First-principles data

| Compound | Symmetry | System | Functional | Result |
|---|---|---|---|---|
| Rb4ZrTiAs4 | I222 | on the lattice of Rb4ZrTiSb4 | DD-RSH-CAM | theoretical minimum direct band gap 1.506 eV |
| Sr2CuMnO3Se | P4/nmm | - | HSE03 | magnetic moment 0.51 μB/atom |